First-principles data

| Compound | Symmetry | Functional | ⟨μ_spin(Co)⟩ including induced moments [Bohr magnetons] |
|---|---|---|---|
| intermetallic Zr₃Co₂Al₅ | No. 127 | DFT (r2SCAN) | 0.18 |